Computed values

- Sc₄AuSbO [#63]: DFT-r2SCAN O quadrupolar coupling constant CQ (absolute value) 1.61 MHz, highest nuclear quadrupole resonance frequency of oxygen 0.484 MHz
- Sr2MnNbO6 [C2/c]: r²SCAN+U Mn quadrupolar coupling constant CQ (absolute value) 32.1 MHz, highest nuclear quadrupole resonance frequency of manganese 9.45 MHz, principal component of the electric field gradient at the niobium site 1.87 ×10²¹ V/m², η of the EFG at Nb 0.94, Nb quadrupolar coupling constant CQ (absolute value) 14.5 MHz, highest nuclear quadrupole resonance frequency of niobium 2.23 MHz
- Na₂HgSI₂ [#63]: r²SCAN+rVV10 S quadrupolar coupling constant CQ (absolute value) 27.7 MHz, highest nuclear quadrupole resonance frequency of sulfur 13.9 MHz, principal component of the electric field gradient at the iodine site -4.28 ×10²¹ V/m², η of the EFG at I 0.46, I quadrupolar coupling constant CQ (absolute value) 71.3 MHz, highest nuclear quadrupole resonance frequency of iodine 20.6 MHz
- RbMgBO3 [P213]: DFT-r2SCAN Mg quadrupolar coupling constant CQ (absolute value) 0.043 MHz, highest nuclear quadrupole resonance frequency of magnesium 0.013 MHz, principal component of the electric field gradient at the boron site 2.56 ×10²¹ V/m², η of the EFG at B 0.00, B quadrupolar coupling constant CQ (absolute value) 2.51 MHz, highest nuclear quadrupole resonance frequency of boron 1.26 MHz
- knorringite (Mg₃Cr₂Si₃O₁₂): r²SCAN+U O quadrupolar coupling constant CQ (absolute value) 3.48 MHz, highest nuclear quadrupole resonance frequency of oxygen 0.995 MHz
- CaCu₂Ge [#194]: DFT-r2SCAN Cu quadrupolar coupling constant CQ (absolute value) 26.0 MHz, highest nuclear quadrupole resonance frequency of copper 13.0 MHz, principal component of the electric field gradient at the germanium site 4.32 ×10²¹ V/m², η of the EFG at Ge 0.00, Ge quadrupolar coupling constant CQ (absolute value) 20.5 MHz, highest nuclear quadrupole resonance frequency of germanium 3.42 MHz
- RbPrS₂ [#166]: r²SCAN+rVV10 S quadrupolar coupling constant CQ (absolute value) 0.139 MHz, highest nuclear quadrupole resonance frequency of sulfur 0.069 MHz
- LaZn₃As₃ [#148]: DFT-r2SCAN Zn quadrupolar coupling constant CQ (absolute value) 3.43 MHz, highest nuclear quadrupole resonance frequency of zinc 0.945 MHz, principal component of the electric field gradient at the arsenic site 4.64 ×10²¹ V/m², η of the EFG at As 0.25, As quadrupolar coupling constant CQ (absolute value) 34.9 MHz, highest nuclear quadrupole resonance frequency of arsenic 17.6 MHz
- CeSI [#61]: r²SCAN+rVV10 I quadrupolar coupling constant CQ (absolute value) 239 MHz, highest nuclear quadrupole resonance frequency of iodine 64.8 MHz
- TaNbBeB [#38]: DFT-r2SCAN Nb quadrupolar coupling constant CQ (absolute value) 27.6 MHz, highest nuclear quadrupole resonance frequency of niobium 4.60 MHz, principal component of the electric field gradient at the beryllium site 0.10 ×10²¹ V/m², η of the EFG at Be 0.28, Be quadrupolar coupling constant CQ (absolute value) 0.130 MHz, highest nuclear quadrupole resonance frequency of beryllium 0.066 MHz
- Cs2NiWS4 [Fddd]: r²SCAN+rVV10 Ni quadrupolar coupling constant CQ (absolute value) 10.0 MHz, highest nuclear quadrupole resonance frequency of nickel 5.05 MHz, principal component of the electric field gradient at the tungsten site -30.0 ×10²¹ V/m², η of the EFG at W 0.20, principal component of the electric field gradient at the sulfur site -2.95 ×10²¹ V/m², η of the EFG at S 0.49
- Ca₂InBi₆ [#12]: r²SCAN+rVV10 In quadrupolar coupling constant CQ (absolute value) 97.3 MHz, highest nuclear quadrupole resonance frequency of indium 15.5 MHz
- SrNi₂Al₃ [#63]: DFT-r2SCAN Ni quadrupolar coupling constant CQ (absolute value) 8.32 MHz, highest nuclear quadrupole resonance frequency of nickel 4.50 MHz
- TiNb₂AlB₈ [#191]: DFT-r2SCAN Nb quadrupolar coupling constant CQ (absolute value) 28.2 MHz, highest nuclear quadrupole resonance frequency of niobium 4.70 MHz, principal component of the electric field gradient at the aluminum site 0.85 ×10²¹ V/m², η of the EFG at Al 0.00, Al quadrupolar coupling constant CQ (absolute value) 3.01 MHz, highest nuclear quadrupole resonance frequency of aluminum 0.902 MHz
- Na3Li2RuO6 [C2/m]: DFT-r2SCAN Ru quadrupolar coupling constant CQ (absolute value) 45.8 MHz, highest nuclear quadrupole resonance frequency of ruthenium 12.7 MHz
- CoGa₂Al₆ [#189]: DFT-r2SCAN Ga quadrupolar coupling constant CQ (absolute value) 27.7 MHz, highest nuclear quadrupole resonance frequency of gallium 13.9 MHz
- NaBiO₂ [#13]: DFT-r2SCAN Bi quadrupolar coupling constant CQ (absolute value) 607 MHz, highest nuclear quadrupole resonance frequency of bismuth 96.6 MHz
- MgIn₉Bi₂ [#123]: DFT-r2SCAN Bi quadrupolar coupling constant CQ (absolute value) 143 MHz, highest nuclear quadrupole resonance frequency of bismuth 23.9 MHz
- BaCuGa [#2]: r²SCAN+rVV10 Cu quadrupolar coupling constant CQ (absolute value) 18.4 MHz, highest nuclear quadrupole resonance frequency of copper 10.3 MHz, principal component of the electric field gradient at the gallium site 4.09 ×10²¹ V/m², η of the EFG at Ga 0.71, Ga quadrupolar coupling constant CQ (absolute value) 16.9 MHz, highest nuclear quadrupole resonance frequency of gallium 9.16 MHz
- La₂SbS [#166]: r²SCAN+rVV10 Sb quadrupolar coupling constant CQ (absolute value) 23.6 MHz, highest nuclear quadrupole resonance frequency of antimony 7.07 MHz, principal component of the electric field gradient at the sulfur site -1.21 ×10²¹ V/m², η of the EFG at S 0.00, S quadrupolar coupling constant CQ (absolute value) 2.03 MHz, highest nuclear quadrupole resonance frequency of sulfur 1.01 MHz
- ErNiAl2 [Cmcm]: DFT-r2SCAN Al quadrupolar coupling constant CQ (absolute value) 7.56 MHz, highest nuclear quadrupole resonance frequency of aluminum 2.26 MHz
- Tl₃PbIn₃I₈ [#166]: r²SCAN+rVV10 In quadrupolar coupling constant CQ (absolute value) 18.8 MHz, highest nuclear quadrupole resonance frequency of indium 3.06 MHz
- Hf6InSb2 [P-62m]: DFT-r2SCAN Sb quadrupolar coupling constant CQ (absolute value) 52.2 MHz, highest nuclear quadrupole resonance frequency of antimony 15.7 MHz
- MnAuAsO [#129]: DFT-r2SCAN As quadrupolar coupling constant CQ (absolute value) 31.7 MHz, highest nuclear quadrupole resonance frequency of arsenic 15.9 MHz, principal component of the electric field gradient at the oxygen site -5.32 ×10²¹ V/m², η of the EFG at O 0.00, O quadrupolar coupling constant CQ (absolute value) 3.29 MHz, highest nuclear quadrupole resonance frequency of oxygen 0.988 MHz